Crystal  Space group  Functional  Principal component of the electric field gradient at the calcium site [×10²¹ V/m²]  EFG asymmetry parameter η at the Ca site  Absolute value of the nuclear quadrupole coupling constant of calcium [MHz]  Highest ν_NQR(Ca) [MHz]
CaNi5Sn3  Cmcm  DFT (r2SCAN)  1.87  0.37  1.85  0.390